- BaRh2In2 (I4/mmm): r2SCAN hull distance 36 meV/atom, cohesive energy E_c 4.03 eV/atom, density of states at the Fermi energy 0.24 per eV per atom, band value of the electronic specific heat coefficient 2.80 mJ/(mol K²), crystallographic density D_x 7.90 g/cc
- cubic Ag3Ge (Pm-3m, no. 221): PBEsol lowest Γ-point phonon frequency excluding acoustic modes (imaginary reported as negative) 87.21 1/cm, direction-averaged CLTE at 300 K 20.46 ×10⁻⁶ K⁻¹, Grüneisen parameter at 300 K 2.750, C_P(T = 300 K) 103.44 J/(mol K), entropy at 298.15 K 180.32 J/(mol K)
- trigonal Nb6Mg3O11 (P-3m1, no. 164): r2SCAN vibrational entropy at 50 K 10 J/(mol K), vibrational entropy at 100 K 52 J/(mol K), vibrational entropy at 200 K 190 J/(mol K), vibrational entropy at 298 K 324 J/(mol K), vibrational entropy at 600 K 624 J/(mol K), vibrational entropy at 1000 K 868 J/(mol K)
- hexagonal AuCs3Po (P6_3/m, no. 176): r²SCAN+rVV10 hull distance 24 meV/atom, cohesive energy E_c 2.50 eV/atom, density of states at the Fermi energy 0.21 per eV per atom, band value of the electronic specific heat coefficient 2.45 mJ/(mol K²), crystallographic density D_x 5.60 g/cc, ΔH_f (incl. SOC) -0.743 eV/atom
- CaZnAl (R-3m): r2SCAN hull distance 2 meV/atom, cohesive energy E_c 2.72 eV/atom, density of states at the Fermi energy 0.42 per eV per atom, band value of the electronic specific heat coefficient 3.00 mJ/(mol K²), crystallographic density D_x 3.61 g/cc
- orthorhombic Mo6W5Sc (Immm, no. 71): r2SCAN hull distance 17 meV/atom, cohesive energy E_c 6.46 eV/atom, density of states at the Fermi energy 0.53 per eV per atom, band value of the electronic specific heat coefficient 15.0 mJ/(mol K²), crystallographic density D_x 13.34 g/cc, ΔH_f (incl. SOC) 0.019 eV/atom
- rhombohedral Pd4SrO8 (R-3m, no. 166), constrained to the SrNi4O8 lattice: PBEsol+DMFT Sommerfeld coefficient γ 36.09 mJ/(mol K²)
- orthorhombic CuCaSrGeSi2 (Fmmm, no. 69): r2SCAN hull distance 14 meV/atom, cohesive energy E_c 4.07 eV/atom, density of states at the Fermi energy 0.13 per eV per atom, band value of the electronic specific heat coefficient 1.80 mJ/(mol K²), crystallographic density D_x 4.05 g/cc